Simulation summary

Formula & Symmetry & Method & η$_{max}$ of an ideal 0.5 μm thick solar cell (direct transitions only) [%] \\
\hline
BeIn$_2$Cl$_4$ & I$\bar{4}$2m & r2SCAN+rVV10 shifted to the HSE06 gap & 18.1 \\